Calculations on Fe3NiAs2 (Pmc2_1) with r²SCAN yield a ΔHf of -0.02 eV atom⁻¹.
With r2SCAN+U, we obtain for Mg2VO3 (P-3m1) a ΔHf of -2.74 eV atom⁻¹.
Calculations on MgPdCu (I4/mmm) with r²SCAN yield a ΔHf of -0.30 eV atom⁻¹.
With r2SCAN+rVV10, we obtain for C6H6BrNO (P21/c) a ΔHf of -0.05 eV atom⁻¹.